Simulation summary

Within r²SCAN+U, Co2O(AsO4) (Pnnm) is found to have an energy above hull (E_hull) of 68 meV per atom and a theoretical density of 4.40 g/cc.